Computed values

At the r2SCAN+rVV10 level, tetragonal Ga2AsP (100) [zincblende (110)] with a tetragonal CoSn2 (100) overlayer (remark: this method failed a lab check: work of separation) shows an ideal work of separation of 0.81 J/m2.
At the r2SCAN+rVV10 level, cubic Rb2Te (111) with a hexagonal C (0001) overlayer (remark: this method failed a lab check: work of separation) shows an ideal work of separation of 0.228 J/m2.
According to r2SCAN+rVV10, P63/mmc Na3Sb(10-11) on I-42d CuInSe2(101) has an ideal work of separation of 0.857 J/m2, a shortest interatomic distance across the interface of 2.64 Å and an interfacial dipole of -2.52 eV.
According to r2SCAN+rVV10, cubic NbN (100) with a TiSi2 (111) [Fddd] overlayer has an ideal work of separation of 1.66 J/m2, a shortest interatomic distance across the interface of 1.85 Å and a contact potential of 1.44 eV.
According to r2SCAN+rVV10, trigonal TiTe2 (0001) with a tetragonal ZrSiSe (001) overlayer has an ideal work of separation of 0.29 J/m2, a shortest interatomic distance across the interface of 3.55 Å and a contact potential of -0.07 eV.
According to r2SCAN+rVV10, hexagonal SrAg5 (0001) with a cubic Pd (111) overlayer has an ideal work of separation of 2.97 J/m2, a shortest interatomic distance across the interface of 2.59 Å and a contact potential of 1.68 eV.
According to r2SCAN+rVV10, rhombohedral YOF (0001) with a cubic Al (111) overlayer (remark: this method failed a lab check: work of separation) has an ideal work of separation of 0.35 J/m2.
According to r2SCAN+rVV10, Cr(110) on N-ended Ti3AlN(001) (antiperovskite structure) has an ideal work of separation of 3.10 J/m2, a W_ad (capped at 2γ_metal) of 3.10 J/m2, a contact angle of 90.6 degrees and an equilibrium interfacial distance d_0 of 2.02 Å.
At the r2SCAN+rVV10 level, Mo (110) on a corundum-type Al2O3 (01−12) substrate (remark: this method failed a lab check: a work of adhesion's change between two substrates) shows an ideal work of separation of 1.82 J/m2, a W_ad (capped at 2γ_metal) of 1.82 J/m2 and a contact angle of 117 degrees.
According to r2SCAN+rVV10, orthorhombic PbZrO3 (001) with a trigonal BaZnO2 (01-12) overlayer has an ideal work of separation of 1.76 J/m2, a shortest interatomic distance across the interface of 1.98 Å and an interfacial dipole of -0.26 eV.
At the r2SCAN+rVV10 level, hexagonal BN (0001) with a tetragonal TeO2 (101) overlayer shows an ideal work of separation of 0.299 J/m2, a shortest interatomic distance across the interface of 3.14 Å and an interfacial dipole of 0.242 eV.
At the r2SCAN+rVV10 level, P63mc PbI2(0001) [4H polytype] on P63/mmc MoSe2(0001) shows an ideal work of separation of 0.230 J/m2, a shortest interatomic distance across the interface of 3.75 Å and an interfacial dipole of -0.0562 eV.
At the r2SCAN+rVV10 level, monoclinic CuNbO3 (110) with a tetragonal NbAs (101) overlayer (remark: this method failed a lab check: work of separation) shows an ideal work of separation of 1.84 J/m2.
At the r2SCAN+rVV10 level, TiN(001) on Ga-ended Ti2GaC(0001) (211 MAX structure) shows an ideal work of separation of 1.52 J/m2, a W_ad (capped at 2γ_metal) of 1.52 J/m2, a contact angle of 99 degrees and an equilibrium interfacial distance d_0 of 2.39 Å.
According to r2SCAN+rVV10, Sb (0001) on a zinc blende-type BN (110) substrate (remark: this method failed its lab check) has an ideal work of separation of 0.28 J/m2 and a W_ad (capped at 2γ_metal) of 0.28 J/m2.
At the r2SCAN+rVV10 level, cubic Mo (111) with a cubic Ba3SnO (111) overlayer, lattice match 2 shows an ideal work of separation of 2.09 J/m2, a shortest interatomic distance across the interface of 2.83 Å and a contact potential of -1.41 eV.
According to r2SCAN+rVV10, rhombohedral RbTmS2 (10-14) with an orthorhombic V2MoO8 (010) overlayer has an ideal work of separation of 0.95 J/m2, a shortest interatomic distance across the interface of 2.26 Å and an interfacial dipole of 1.28 eV.
At the r2SCAN+rVV10 level, Pt (001) on a baddeleyite-type HfO2 (111) substrate (remark: this method failed a lab check: a work of adhesion's change between two substrates) shows an ideal work of separation of 1.34 J/m2, a W_ad (capped at 2γ_metal) of 1.34 J/m2 and a contact angle of 118 degrees.
At the r2SCAN+rVV10 level, cubic BaS (100) with a cubic NaI (100) overlayer shows an ideal work of separation of 0.561 J/m2, a shortest interatomic distance across the interface of 2.95 Å and an interfacial dipole of 1.27 eV.
According to r2SCAN+rVV10, I41/amd TiO2(101) on Ama2 Sr2SnS4(010), fit 2 has an ideal work of separation of 0.652 J/m2, a shortest interatomic distance across the interface of 2.43 Å and an interfacial dipole of 1.13 eV.
At the r2SCAN+rVV10 level, Au(111) on ZnF2(100) (rutile structure) (remark: this method failed a lab check: a work of adhesion's change between two substrates) shows an ideal work of separation of 0.39 J/m2, a W_ad (capped at 2γ_metal) of 0.39 J/m2 and a contact angle of 133 degrees.
According to r2SCAN+rVV10, P63/mmc WSe2(0001) on I4/mmm SnF4(001) has an ideal work of separation of 0.242 J/m2, a shortest interatomic distance across the interface of 3.09 Å and an interfacial dipole of -2.00 eV.
According to r2SCAN+rVV10, tetragonal ZrO2 (001) with an orthorhombic Ir3Si4 (100) overlayer (remark: this method failed a lab check: work of separation) has an ideal work of separation of 1.74 J/m2.
According to r2SCAN+rVV10, tetragonal Ba2HfS4 (001) with a cubic HoTl (110) overlayer (remark: this method failed a lab check: work of separation) has an ideal work of separation of 1.07 J/m2.